Simulation summary

formula	symmetry	method	remark	magnetic moment per formula unit [μB]
VFePtPd	I-4m2	vdW-DF2	doubtful	1.23
zinc nickel manganese oxide (Zn2Ni3MnO8)	R-3m	r2SCAN	-	7.0
Fe3SeTe2	P4mm	LDA	another spin order may be lower	5.84
ZnSn(BO3)2	R-3	HSE06	-	0.00